DFT results

Calculations on MgSnVF₆ in P-31c with r²SCAN+U and HSE06 yield a static dielectric constant of 13.3.
With PBEsol + spin-orbit coupling, we obtain for BiNiSe in P2₁3 a superconducting temperature at other mu star (0.10) of 0.11 K and a superconducting temperature at other mu star (0.16) of 0.00 K.
Calculations on ordered CrIn₀.₅Ga₀.₅O₄ in Imm2 with HSE06 hybrid DFT yield a formation energy of -1.41 eV/atom.
Calculations on M'-type LuTaO₄ with HSE06+BSE (remark: doubtful) yield a binding energy of the lowest direct exciton of 1.089 eV, an energy of the lowest bright exciton of 5.193 eV and a refractive index at 589 nm with excitons of 2.205.
Calculations on Sc₂NiAl₃ in P6₃/mmc with r2SCAN meta-GGA yield a magnetisation of 0.11 T and a spin polarisation at Fermi level of 34 %.
With r2SCAN meta-GGA, we obtain for BaNbRuAs₂ in I-4m2 an interband ε2 (0.5 eV) of 30, an interband ε2 (0.75 eV) of 19, an interband ε2 (1 eV) of 17, an interband ε2 (1.25 eV) of 19, an interband ε2 (1.5 eV) of 13 and an interband ε2 (2 eV) of 13.
Calculations on a (11-20) slab of Co₂AgAl in P-6m2 (6.7 Å slab) with r²SCAN+rVV10 (remark: doubtful: it includes the strain energy of another functional's geometry) yield a surface energy of 1.72 J/m2.
With HSE06 hybrid DFT, we obtain for NbVW2 in F-43m a volume of 15.5 Å³/atom.